First-principles data

[DFT (r2SCAN)] ThNiCd (space group Cmcm, No. 63): states at the Fermi level = 0.50 per eV per atom
[DFT (r2SCAN)] Sr2AgAu3Ge4 (space group P-4m2, No. 115): states at the Fermi level = 0.35 per eV per atom